Crystal  Space group  Method  Result
GaAl2MoTe6  Pnma  r²SCAN+rVV10  conventional cell volume 1135 Å³; number of formula units Z 4; volume per atom 28.38 Å³
Ga6P2As3Sb  P3m1  PBEsol  conventional cell volume 272.6 Å³; number of atoms in the cell 12
K3In2Br5  I4/mmm  PBEsol  cell volume V (20 atoms) 694.7 Å³; volume per atom 34.74 Å³
La4LuON4  C2/m  r²SCAN+rVV10  unit cell volume 340.6 Å³; number of formula units Z 2